Calculated properties

compound; symmetry; system; theory; remark; result
tetragonal NbPd₂Al intermetallic; P4/mmm; point defect Nb_Pd×, 32-atom supercell; HISS; -; average DOS within approximately ±0.4 eV of the Fermi level 0.475 states/eV per atom
AlB2-type MnB₂; -; shear strain of +1.12% between the [0001] and [112̄0] directions; GGA-PBEsol; -; "average DOS within approximately ±0.4 eV of the Fermi level 0.271 states/eV per atom; highest Gamma-point phonon wavenumber of the calculated cell 901.6 1/cm; strain-induced change in total energy 0.446 meV per atom; τ 1.720 GPa"
Ru2Co2Al7; C2/m; -; GGA-PBEsol; -; average DOS within approximately ±0.4 eV of the Fermi level 0.564 states/eV per atom
monoclinic Y₆IrRhO₁₄ (yttrium iridium rhodium oxide); C2; -; GGA-PBEsol; -; "average DOS within approximately ±0.4 eV of the Fermi level 0.581 states/eV per atom; excess enthalpy over a mechanical mixture of C2221 Y₃IrO₇ and C2221 Y₃RhO₇ 2.405 meV per atom"
orthorhombic Ta₄NbMo₃ intermetallic; Pmmm; -; rev-vdW-DF2; -; average DOS within approximately ±0.4 eV of the Fermi level 0.934 states/eV per atom
YLu2Cd3; P-3m1; -; r²SCAN; -; "average DOS within approximately ±0.4 eV of the Fermi level 0.683 states/eV per atom; excess enthalpy over a mechanical mixture of Pm3̄m YCd and Pm3̄m LuCd -0.337 meV per atom"
hexagonal Nb₄WC₂N₃; P6̄m2; point defect Bi_W, 1 out of 4; GGA-PBEsol; -; average DOS within approximately ±0.4 eV of the Fermi level 0.416 states/eV per atom
LaTi2Ir3; P4/mmm; -; GGA-PBEsol; -; "average DOS within approximately ±0.4 eV of the Fermi level 0.588 states/eV per atom; highest Gamma-point phonon wavenumber of the calculated cell 319.3 1/cm"
trigonal TiMoCN; P3̄m1; point defect V_Ti× (next to 6 N), 32-atom supercell; GGA-PBEsol; -; average DOS within approximately ±0.4 eV of the Fermi level 0.399 states/eV per atom
trigonal Ti₈Si₂C₃N₃; P3̄m1; -; SCAN; -; average DOS within approximately ±0.4 eV of the Fermi level 0.307 states/eV per atom
tetragonal Mn₂Ni₄Au₂N (manganese nickel gold nitride); I4/mmm; -; OFR2; not the ground state; "average DOS within approximately ±0.4 eV of the Fermi level 0.605 states/eV per atom; spin polarisation in the vicinity of the Fermi level -13.43 %; maximum site-projected spin moment 3.504 μB"
monoclinic BaPtP₂ (barium platinum phosphide); P2/m; point defect Pt_P×, 32-atom supercell; r2SCAN+SOC; -; average DOS within approximately ±0.4 eV of the Fermi level 0.180 states/eV per atom
Ti3In; Fm-3m; neutral Ti vacancy (next to 8 Ti), 32-atom cell; GGA-PBEsol; -; "average DOS within approximately ±0.4 eV of the Fermi level 1.405 states/eV per atom; spin polarisation in the vicinity of the Fermi level -10.02 %; total spin moment per cell 9.403 μB; maximum site-projected spin moment 1.251 μB"
cubic Ag; Fm3̄m; point defect Ge_Ag, 1 out of 27; BLYP; doubtful; average DOS within approximately ±0.4 eV of the Fermi level 0.274 states/eV per atom
trigonal Ba₃Ti₂MoO₉ (barium titanium molybdenum oxide); P3̄m1; -; r2SCAN-L; -; average DOS within approximately ±0.4 eV of the Fermi level 0.296 states/eV per atom
hexagonal HfAgZn intermetallic; P6̄2m; point defect Ag_Hf×, 27-atom supercell; r2SCAN-L; -; average DOS within approximately ±0.4 eV of the Fermi level 0.604 states/eV per atom